Simulation summary

ScGe3Te6 (space group P2_1/m) by r2SCAN+rVV10 => average QTAIM charge of Sc 1.64 e, average QTAIM charge of Ge 0.39 e, average QTAIM charge of Te -0.47 e
Cs3WMoN5 (space group R3c), temperature: 300 by r2SCAN => c-axis κ_lat at 300 K from first-principles Boltzmann transport (r²SCAN) 0.96 W/m-K
Rh3IrGe4 (space group Pm), neutral Ir interstitial, 32-atom cell by r2SCAN => electronic density of states near the Fermi level (within about 0.4 eV) 0.368 states/eV per atom
CuHfSnS3 (space group Pmma) by HSE06 => calculated SOC-corrected band gap 0.00 eV
ZrFe5 (space group P6/mmm) by r2SCAN => interband imaginary permittivity ε″ at 0.5 eV 40, interband imaginary permittivity ε″ at 0.75 eV 47, interband imaginary permittivity ε″ at 1 eV 38, interband imaginary permittivity ε″ at 1.25 eV 33, interband imaginary permittivity ε″ at 1.5 eV 35, interband imaginary permittivity ε″ at 2 eV 23
BaP2 (space group P21/c), holes by r2SCAN + SOC (remark: The undoped crystal's own electrons and holes change the coefficient by 10 μV/K or more up to 10¹⁸ per cm³ at 600 K and up to 10¹⁹ at 900 K, and the second set's often at heavier doping and lower temperature too. Those values hang on the gap, and on giving electrons and holes the same relaxation time. r2SCAN usually makes a gap too narrow. HSE06 gives these bands a gap of 1.12 eV) => maximum PF/τ at 300 K with a Seebeck coefficient of at least 100 μV/K in magnitude 13 ×10¹⁰ W/(m K² s)
WNbS4 (space group P-6m2) by rev-vdW-DF2 => electronic density of states near the Fermi level (within about 0.2 eV) 0.455 states/eV per atom, isotropic shear modulus μ (Hill approximation) 34.07 GPa, E_VRH 85.23 GPa, elastic modulus C11 206.6 GPa, elastic modulus C12 59.64 GPa, elastic modulus C13 9.20 GPa
X1-La2SiO5(10-1)/rhombohedral LaSb5O12(10-14) by r2SCAN+rVV10 with HSE06 band edges => valence band offset of La2SiO5 with respect to LaSb5O12 -0.22 eV, conduction band offset of La2SiO5 with respect to LaSb5O12 1.32 eV
EuAlH5 (space group P2_12_12_1) by r2SCAN => number of electrons in occupied 5d states per Eu atom 1.4, barycentre of the filled part of the Eu 5d band referenced to the valence band edge Ev -5.33 eV, number of electrons in occupied 4f states per Eu atom 6.9, barycentre of the filled part of the Eu 4f band referenced to the valence band edge Ev -0.26 eV, number of electrons in occupied 3p states per Al atom 1.7, barycentre of the filled part of the Al 3p band referenced to the valence band edge Ev -5.94 eV
alpha-quartz SiO2 (space group P3221), Mg on Si's site next to Zr on Si's site by HSE06 (remark: Mg_Si–Zr_Si(0) has rearranged away from the named sites; the host may rearrange around Mg_Si–Zr_Si(0)) => charge-state transition level (0/2-) referenced to the VBM 3.61 eV, charge-state transition level (0/2-) under the CBM 4.17 eV
melt-quenched amorphous hafnium strontium oxide (Hf0.75Sr0.25O1.75) by r2SCAN+rVV10 (remark: a learned potential made the glass; this method failed its lab check; its conductivities tend to be low) => κ at 300 K in the Allen-Feldman model 0.747 W/m-K, thermal diffusivity α at 300 K 0.315 mm²/s
RbAuCl4 (space group C2/c) by r2SCAN+rVV10 => elastic stiffness C11 23.6 GPa, elastic stiffness C12 10.7 GPa, elastic stiffness C13 12.2 GPa, elastic stiffness C22 21.5 GPa, elastic stiffness C23 13.3 GPa, elastic stiffness C33 22.3 GPa